Calculated properties

With r2SCAN, we obtain for CoN3Sr (space group C2/m) an elastic constant C46 of -1.8 GPa. With r2SCAN, we obtain for Cr3KS5 (space group C2/m) an elastic constant C44 of 48.8 GPa, an elastic constant C55 of 37.3 GPa, an elastic constant C66 of 32.3 GPa, an elastic constant C15 of -1.8 GPa, an elastic constant C25 of 2.1 GPa and an elastic constant C35 of -2.0 GPa. With r2SCAN, we obtain for Co4Ni8Pt (space group C2/m) an elastic constant C44 of 145 GPa, an elastic constant C55 of 84.4 GPa, an elastic constant C66 of 150 GPa, an elastic constant C15 of 29.7 GPa, an elastic constant C25 of -7.1 GPa and an elastic constant C35 of -36.5 GPa. Calculations on Y6Ge2PS3 (space group C2/m) with r2SCAN yield an elastic constant C46 of -8.3 GPa.